Q: What does HSE06 + SOC give for Rb2PdI2Br4 (No. 139)?
A: The S (undoped, 600 K) is -607 μV/K and the S (undoped, 900 K) is -449 μV/K.

Task: estimate the HSE06 + SOC result for ZnTa2N4 (No. 227).
Answer: S (undoped, 600 K) -453 μV/K and S (undoped, 900 K) -320 μV/K

Task: estimate the HSE06 + SOC result for RhAsS (No. 29).
Answer: thermopower S (undoped, a direction, 900 K) 343 μV/K, thermoelectric power of the undoped crystal parallel to the b axis at 900 K 436 μV/K and thermopower S (undoped, c direction, 900 K) 186 μV/K

Q: What does HSE06 + SOC give for Bi2MgTe4 (No. 166)?
A: The S (undoped, 300 K) is -136 μV/K, the S (undoped, 600 K) is -107 μV/K and the S (undoped, 900 K) is -85 μV/K.

Q: What does r2SCAN + SOC give for Au2AsP2 (No. 12) (remark: The undoped crystal's own electrons and holes change the coefficient by 10 μV/K or more up to 10²⁰ per cm³ at 300 K, up to 10²⁰ at 600 K and up to 10²⁰ at 900 K, and the second set's often at heavier doping and lower temperature too. Those values, of which some even have their sign reversed, hang on the overlap, and on giving electrons and holes the same relaxation time. r2SCAN can close a real gap. HSE06 gives these bands no gap)?
A: The thermoelectric power of the undoped crystal along its lowest-resistivity direction at 300 K is -12 μV/K, the thermoelectric power of the undoped crystal along its lowest-resistivity direction at 600 K is -11 μV/K, the thermoelectric power of the undoped crystal along its lowest-resistivity direction at 900 K is -9 μV/K, the thermoelectric power of the undoped crystal along its second-best conducting axis at 300 K is 29 μV/K, the thermoelectric power of the undoped crystal along its second-best conducting axis at 600 K is 53 μV/K and the thermoelectric power of the undoped crystal along its second-best conducting axis at 900 K is 48 μV/K.

Task: estimate the r2SCAN + SOC result for Rb2LiAlBi2 (No. 72) (remark: The undoped crystal's own electrons and holes change the coefficient by 10 μV/K or more up to 10¹⁸ per cm³ at 600 K and up to 10¹⁹ at 900 K, and the second set's often at heavier doping and lower temperature too. Those values hang on the gap, and on giving electrons and holes the same relaxation time. r2SCAN usually makes a gap too narrow. HSE06 gives these bands a gap of 0.55 eV).
Answer: S (undoped, 300 K) -499 μV/K and S (undoped, 600 K) -65 μV/K

Task: estimate the r2SCAN + SOC result for CaSc2S4 (No. 62).
Answer: thermopower S (undoped, a direction, 900 K) 555 μV/K and thermoelectric power of the undoped crystal parallel to the b axis at 900 K -641 μV/K

Task: estimate the HSE06 + SOC result for K4ZnAs2 (No. 166).
Answer: S (undoped, 900 K) -705 μV/K

Q: What does r2SCAN + SOC give for CaP2 (No. 14) (remark: The undoped crystal's own electrons and holes change the coefficient by 10 μV/K or more up to 10¹⁸ per cm³ at 900 K, and the second set's often at heavier doping and lower temperature too. Those values hang on the gap, and on giving electrons and holes the same relaxation time. r2SCAN usually makes a gap too narrow. HSE06 gives these bands a gap of 1.52 eV)?
A: The thermoelectric power of the undoped crystal along its lowest-resistivity direction at 600 K is 194 μV/K, the thermoelectric power of the undoped crystal along its lowest-resistivity direction at 900 K is 104 μV/K, the thermoelectric power of the undoped crystal along its second-best conducting axis at 600 K is 208 μV/K, the thermoelectric power of the undoped crystal along its second-best conducting axis at 900 K is 127 μV/K, the Seebeck coefficient S of the undoped material at 600 K along the principal axis of lowest conductivity is -426 μV/K and the Seebeck coefficient S of the undoped material at 900 K along the principal axis of lowest conductivity is -293 μV/K.

Q: What does HSE06 + SOC give for InSiSe3 (No. 162)?
A: The thermopower S (undoped, a direction, 900 K) is -685 μV/K and the thermopower S (undoped, c direction, 900 K) is -452 μV/K.

Q: What does r2SCAN + SOC give for Ca3In2As4 (No. 58) (remark: The undoped crystal's own electrons and holes change the coefficient by 10 μV/K or more up to 10¹⁸ per cm³ at 900 K, and the second set's often at heavier doping and lower temperature too. Those values hang on the gap, and on giving electrons and holes the same relaxation time. r2SCAN usually makes a gap too narrow. HSE06 gives these bands a gap of 0.82 eV)?
A: The thermopower S (undoped, a direction, 600 K) is 19 μV/K, the thermopower S (undoped, a direction, 900 K) is 126 μV/K, the thermoelectric power of the undoped crystal parallel to the b axis at 300 K is -616 μV/K and the thermoelectric power of the undoped crystal parallel to the b axis at 600 K is -222 μV/K.

Task: estimate the r2SCAN + SOC result for Ba3V2Se8 (R-3m) (remark: The undoped crystal's own electrons and holes change the coefficient by 10 μV/K or more up to 10¹⁸ per cm³ at 900 K, and the second set's often at heavier doping and lower temperature too. Those values hang on the gap, and on giving electrons and holes the same relaxation time. r2SCAN usually makes a gap too narrow. HSE06 gives these bands a gap of 1.50 eV).
Answer: thermopower S (undoped, a direction, 600 K) 680 μV/K and thermopower S (undoped, a direction, 900 K) 483 μV/K